Simulation summary

Task: estimate the DFT-r2SCAN result for cubic CuZn7 intermetallic (Fm-3m, No. 225).
Answer: unit cell volume (Z = 4) 436.8 Å³ and volume per atom 13.65 Å³

Task: estimate the DFT-r2SCAN result for cubic Au4NF (P-43m, No. 215).
Answer: unit cell volume (Z = 1) 112.4 Å³ and volume per atom 18.73 Å³

Task: estimate the CHGNet 0.3.0 (machine-learned potential) result for zinc-blende GaP (F-43m, No. 216).
Answer: unit cell volume (Z = 4) 166.6 Å³

Q: What does r2SCAN+rVV10 give for trigonal platinum tin vanadium selenide Pt2SnVSe6 (P3m1, No. 156)?
A: The unit cell volume is 435.8 Å³ and the number of atoms in the cell is 20.

Q: What does DFT-r2SCAN give for AgHg3SbO6 (R-3c)?
A: The unit cell volume (hexagonal axes) is 1018 Å³ and the number of atoms in the cell is 66.

Q: What does SevenNet-0 (machine-learned potential) give for triclinic indium tin sulfide In2SnS (P1, No. 1)?
A: The unit cell volume (16 atoms) is 525.6 Å³.

Task: estimate the DFT-r2SCAN result for orthorhombic vanadium manganese germanide V3Mn3Ge2 (Pmm2, No. 25).
Answer: unit cell volume (Z = 1) 96.43 Å³

Q: What does PET-OMat-S (machine-learned potential) give for tetragonal MgTiAgIn intermetallic (P4mm, No. 99)?
A: The unit cell volume is 77.64 Å³, the number of formula units Z is 1 and the volume per atom is 19.41 Å³.

Task: estimate the MACE-MPA-0 (machine-learned potential) result for rhombohedral TiTaRuNi3 intermetallic (R3m, No. 160).
Answer: unit cell volume (hexagonal axes, Z = 3) 241.8 Å³ and volume per atom 13.43 Å³

Task: estimate the DFT-r2SCAN result for monoclinic Pd3PtCu6 intermetallic (P21/m, No. 11).
Answer: unit cell volume 259.0 Å³ and number of atoms in the cell 20

Task: estimate the DFT-r2SCAN result for cubic Li2IrGa intermetallic (F-43m, No. 216).
Answer: unit cell volume (16 atoms) 209.6 Å³ and volume per atom 13.10 Å³

Task: estimate the DFT (LDA) result for YScSi2O7 (C2).
Answer: unit cell volume 258.7 Å³, number of formula units Z 2 and volume per atom 11.76 Å³

Q: What does r2SCAN+D3 give for rhombohedral MnPSe3 (R-3, No. 148) (remark: D3 may have made this false)?
A: The unit cell volume (hexagonal axes) is 697.2 Å³, the number of atoms in the cell is 30 and the volume per atom is 23.24 Å³.

Q: What does DFT-r2SCAN give for monoclinic MgKPO4 (P21/c, No. 14)?
A: The unit cell volume (56 atoms) is 826.0 Å³.

Task: estimate the PET-OMat-S (machine-learned potential) result for CuAu-ordered Ga2SbAs (P-4m2).
Answer: unit cell volume 107.5 Å³ and number of formula units Z 1

Task: estimate the r2SCAN+rVV10 result for tetragonal Pd2CaPSi (I4mm, No. 107).
Answer: unit cell volume (10 atoms) 168.1 Å³

Task: estimate the r2SCAN+SOC result for rhombohedral Nb2W3Al intermetallic (R-3m, No. 166).
Answer: unit cell volume (hexagonal axes, Z = 3) 304.3 Å³ and volume per atom 16.91 Å³

Task: estimate the r2SCAN+D3(BJ) result for rhombohedral Ga2Tl2S3Se (R3m, No. 160).
Answer: unit cell volume (hexagonal axes) 606.7 Å³, number of formula units Z 3 and volume per atom 25.28 Å³

Q: What does WC give for cubic Ag (Fm-3m, No. 225)?
A: The unit cell volume is 67.00 Å³ and the number of atoms in the cell is 4.

Q: What does r2SCAN+rVV10 give for defect chalcopyrite Al2ZnSe4?
A: The unit cell volume (14 atoms) is 332.6 Å³.

Q: What does DFT (LDA) give for cubic Pb2Ca6NF (Fm-3m, No. 225)?
A: The unit cell volume is 887.3 Å³, the number of formula units Z is 4 and the volume per atom is 22.18 Å³.

Q: What does DFT-PBEsol give for Ru2Si3 (P-3m1)?
A: The unit cell volume is 69.65 Å³ and the number of atoms in the cell is 5.

Task: estimate the DFT-PBEsol result for hexagonal tungsten molybdenum chromium nitride W2MoCrN4 (P-62m, No. 189).
Answer: unit cell volume 226.2 Å³, number of formula units Z 3 and volume per atom 9.427 Å³

Q: What does DFT-r2SCAN give for tetragonal LaPtGa3 intermetallic (I4mm, No. 107)?
A: The unit cell volume (Z = 2) is 200.5 Å³ and the volume per atom is 20.05 Å³.